Q: What does r²SCAN+rVV10 give for the (110) face of MgSnAsP [Cc, no. 9] (top layer Mg, then P and, on the other side, top layer As, then Mg, As and Sn)?
A: The mean surface energy is 1.02 J/m² and the mean tensile surface stress averaged over directions is 1.8 N/m.

Q: What does r2SCAN meta-GGA give for the (001) face of Zr₃Al₂ [P4₂/mnm, no. 136] (top layer Al, then Zr and, on the other side, top layer 2 Zr, then Al)?
A: The mean surface energy is 1.92 J/m² and the mean tensile surface stress averaged over directions is 1.7 N/m.

Q: What does r2SCAN meta-GGA give for the (111) face of β-W (top layer W, then 3 W and, on the other side, top layer 3 W, then W)?
A: The mean surface energy is 3.95 J/m² and the mean tensile surface stress averaged over directions is 3.6 N/m.
In the lab, W (Im-3m) shows a mean surface energy of 2.8 J/m² (solid-vapor surface).

Task: estimate the r2SCAN meta-GGA result for the (110) face of Cr₃Ga [Pm3̄n, no. 223] (top layer half a layer of Ga, then 2 Cr).
Answer: mean surface energy 1.89 J/m² and mean tensile surface stress averaged over directions 0.8 N/m

Q: What does r2SCAN meta-GGA give for the (102) surface of Sc2NiCuGa4 [Amm2] (ending in Sc over Ga)?
A: The mean surface energy is 1.48 J/m² and the mean tensile surface stress averaged over directions is 2.1 N/m.

Q: What does r2SCAN meta-GGA give for the (112̄1) face of HfNiAl [P6̄2m, no. 189] (top layer NiAl, then Hf and, on the other side, top layer 2 Ni, then 2 Hf)?
A: The mean surface energy is 2.09 J/m² and the mean tensile surface stress averaged over directions is 1.8 N/m.

Task: estimate the r2SCAN meta-GGA result for the (110) face of LaY₂TaO₇ [Cmcm, no. 63] (top layer half a layer of O, then 2 O and Y and, on the other side, top layer half a layer of O, then 3 O).
Answer: mean surface energy 1.23 J/m², filled surface states above valence top 0.44 eV and mean tensile surface stress averaged over directions 1.4 N/m

Q: What does r2SCAN meta-GGA give for the (001) surface of Sr3CaCu4O8 [Pmmm] (ending in SrO over CuO and CaO and, on the other side, ending in CuO over SrO, CuO, SrO, CuO and CaO)?
A: The mean surface energy is 1.20 J/m² and the mean tensile surface stress averaged over directions is 2.5 N/m.

Task: estimate the r2SCAN meta-GGA result for the (001) face of Ta₃P [P4₂/n, no. 86] (top layer 2 Ta, then TaP and, on the other side, top layer TaP, then 2 Ta).
Answer: mean surface energy 2.69 J/m² and mean tensile surface stress averaged over directions 3.4 N/m

Task: estimate the r2SCAN meta-GGA result for the (112̄1) face of Y₃Ni₂In₃ [P6̄2m, no. 189] (top layer In, then Y and, on the other side, top layer 2 Ni, then 2 Y).
Answer: mean surface energy 1.11 J/m² and mean tensile surface stress averaged over directions 0.7 N/m

Task: estimate the r2SCAN meta-GGA result for the (110) face of ordered Cd₀.₅Zn₀.₅O [Pna2₁, no. 33] (top layer CdO, then CdO and, on the other side, top layer Cd, then O).
Answer: mean surface energy 1.03 J/m² and mean tensile surface stress averaged over directions -0.4 N/m

Task: estimate the r2SCAN meta-GGA result for the (001) face of CaY₅Se₆ [C2/m, no. 12] (top layer CaY₂, then 3 Se and, on the other side, top layer 3 Se, then 3 Y).
Answer: mean surface energy 1.03 J/m² and mean tensile surface stress averaged over directions 0.3 N/m

Q: What does r2SCAN meta-GGA give for the (001) face of Sr₂LaPt [P4/nmm, no. 129] (top layer Sr, then Pt and, on the other side, top layer Sr, then Sr, Sr and Pt)?
A: The mean surface energy is 0.39 J/m² and the mean tensile surface stress averaged over directions is 0.2 N/m.

Q: What does r2SCAN meta-GGA give for the (001) surface of Sr2YbSbO6 [P21/c] (ending in O over 2 Sr and, on the other side, ending in 2 O over YbSb)?
A: The mean surface energy is 1.25 J/m², the empty surface states below conduction bottom is 0.37 eV and the mean tensile surface stress averaged over directions is 1.2 N/m.

Task: estimate the r2SCAN meta-GGA result for the (201̄) face of Sc₄CN [P2/m, no. 10] (top layer Sc, then Sc, N and Sc and, on the other side, top layer Sc, then Sc, C and Sc).
Answer: mean surface energy 1.80 J/m² and mean tensile surface stress averaged over directions 0.8 N/m

Task: estimate the r²SCAN+rVV10 result for the (100) face of CaLa₂Se₄ [I4̄2d, no. 122] (top layer half a layer of Se, then La, 2 Se and 2 La and, on the other side, top layer half a layer of Se, then 2 Ca).
Answer: mean surface energy 0.75 J/m², filled surface states above valence top 0.13 eV and mean tensile surface stress averaged over directions 0.5 N/m

Task: estimate the r²SCAN+rVV10 result for the (0001) face of Bi₈Se₃ [R3̄m, no. 166] (top layer Bi, then Bi and Se and, on the other side, top layer Bi, then Bi, Bi, Bi and Se).
Answer: mean surface energy 0.27 J/m² and mean tensile surface stress averaged over directions 0.8 N/m

Task: estimate the r2SCAN meta-GGA result for the (001) face of ordered Ge₀.₄₃₇₅Si₀.₅₆₂₅ [Pm, no. 6] (top layer Ge₂Si₂, then GeSi₃, Ge₃Si, GeSi₃, Ge₂Si₂ and GeSi₃ and, on the other side, top layer 4 Ge, then 4 Si).
Answer: mean surface energy 1.40 J/m² and mean tensile surface stress averaged over directions 0.3 N/m

Q: What does r2SCAN meta-GGA give for the (001) face of La₂Rh₃IrGe₄ [P4̄m2, no. 115] (top layer La, then Ge and, on the other side, top layer Ge, then 2 Rh)?
A: The mean surface energy is 1.12 J/m² and the mean tensile surface stress averaged over directions is 0.7 N/m.

Task: estimate the r2SCAN meta-GGA result for the (100) face of cubic perovskite EuPdH₃ (top layer PdH₂, then EuH and, on the other side, top layer EuH, then PdH₂).
Answer: mean surface energy 1.10 J/m² and mean tensile surface stress averaged over directions 1.3 N/m

Q: What does r2SCAN meta-GGA give for the (0001) face of Ca₃Ni₇B₂ [R3̄m, no. 166] (top layer Ni, then Ca and, on the other side, top layer Ca, then 3 Ni)?
A: The mean surface energy is 1.35 J/m² and the mean tensile surface stress averaged over directions is 1.9 N/m.

Q: What does r²SCAN+rVV10 give for the (010) face of Ga₄BiAs₃ [Amm2, no. 38] (top layer Ga, then 2 As and, on the other side, top layer Ga₂BiAs, then Ga)?
A: The mean surface energy is 0.67 J/m² and the mean tensile surface stress averaged over directions is 0.6 N/m.

Task: estimate the r2SCAN meta-GGA result for the (001) face of La₂CP [P1, no. 1] (top layer La, then P).
Answer: mean surface energy 1.02 J/m² and mean tensile surface stress averaged over directions 0.6 N/m

Task: estimate the r2SCAN meta-GGA result for the (110) face of YAgZrS₄ [Imma, no. 74] (top layer half a layer of Ag, then S).
Answer: mean surface energy 0.53 J/m² and mean tensile surface stress averaged over directions -0.1 N/m